At the DFT (r2SCAN) level, hexagonal CsZn4SbO7 [P63mc] shows a shortest Zn–O distance of 1.92 Å, a shortest Sb–O distance of 2.02 Å and a shortest Cs–O distance of 3.08 Å.

According to DFT (r2SCAN), tetragonal La2MgIr4Ge3 [P-4m2] has a shortest Ir–Ge distance of 2.48 Å, a shortest Mg–Ir distance of 2.60 Å and a shortest La–Ir distance of 3.20 Å.

At the r2SCAN+rVV10 level, monoclinic TlHgInI2 [P21/m] shows a shortest Tl–Hg distance of 3.14 Å and a shortest In–I distance of 3.31 Å.

According to DFT (r2SCAN), NiRh6Zn [C2/m] has a shortest Ni–Rh distance of 2.63 Å, a Rh–Rh nearest-neighbor distance of 2.63 Å and a shortest Rh–Zn distance of 2.66 Å.

At the DFT (r2SCAN) level, Sc3TaCo4 [P4/mmm] shows a shortest Ta–Co distance of 2.61 Å and a shortest Sc–Co distance of 2.68 Å.

According to DFT (r2SCAN), CsNpO4 [P21/c] has a shortest Np–O distance of 1.82 Å and a shortest Cs–O distance of 3.03 Å.

At the DFT (r2SCAN) level, orthorhombic Ba3LaY2Cu6O14 [Fmm2] shows a shortest Cu–O distance of 1.84 Å, a shortest Y–O distance of 2.28 Å, a shortest La–O distance of 2.55 Å and a shortest Ba–O distance of 2.73 Å.

At the r2SCAN+rVV10 level, orthorhombic U(PO4)F2 [Pmmn] shows a shortest P–O distance of 1.53 Å and a shortest U–F distance of 2.02 Å.

At the DFT (r2SCAN) level, orthorhombic SrSiO3 [Pna21] shows a shortest Si–O distance of 1.60 Å and a shortest Sr–O distance of 2.39 Å.

According to r2SCAN+U, orthorhombic Ba3CaCuSi6O17 [Ama2] has a shortest Si–O distance of 1.57 Å, a shortest Cu–O distance of 1.93 Å, a shortest Ca–O distance of 2.39 Å and a shortest Ba–O distance of 2.62 Å.

At the r2SCAN+U+rVV10 level, rhombohedral CrF3·9H2O [R3] shows a shortest O–H distance of 0.99 Å, a shortest H–F distance of 1.53 Å and a shortest Cr–O distance of 1.97 Å.

According to DFT (r2SCAN), tetragonal Ti3Fe2Pd [P4/mmm] has a shortest Ti–Fe distance of 2.55 Å and a shortest Ti–Pd distance of 2.75 Å.